DFT results

Task: estimate the GW (G0W0 from HSE06) result for YCuZnP2 in P3m1.
Answer: quasiparticle weight at valence top 0.77 and quasiparticle weight at conduction bottom 0.79